Simulation summary

DFT-r2SCAN run on La3ScAl2O9 in P-3c1 finished: total spin moment per formula unit = 0.00 μB
DFT-r2SCAN run on Sr4Sn4O11 in P1 finished: net magnetic moment per formula unit = 0.00 μB
DFT-r2SCAN run on MnFe2SiGe in Pmma (remark: another spin order may be lower) finished: magnetic moment per formula unit = 7.23 μB
DFT-HSE06 run on Ag2CdSiS4 in Pc finished: total spin moment = 0.00 μB per formula unit